DFT results

strontium samarium copper sulfide (SrSmCuS₃) (space group Pnma, orthorhombic), (0 0 1)-oriented surface, outermost layer a half layer of Sr, subsurface S, from the bulk band edges by r2SCAN meta-GGA (remark: 4f levels left out) -> CBM depth below vacuum 1.06 eV
cesium promethium plutonium sulfide (Cs₃Pm₃PuS₈) (space group R3̄m, rhombohedral) by r2SCAN+rVV10 -> V/N 31.9 Å^3/atom
Fe-Pt-Cu compound Fe₂Pt₃Cu (space group P4/mmm, tetragonal) by r2SCAN meta-GGA -> bulk resistivity times mean free path along the axis where the product is largest 12.6 ×10⁻¹⁶ Ω m², current spin polarization 35 %
beta-Si₃N₄, calculated at 300 K by r2SCAN meta-GGA -> median phonon group velocity (heat-carrying modes, κ_max direction) 4.9 km/s, median relaxation time of heat-carrying phonons along the highest-κ direction 30 ps